DFT results

Within DFT-LDA, W2Te3Se (R3m) (compare: mixture) is found to have a computed band gap in LDA of 0.84 eV.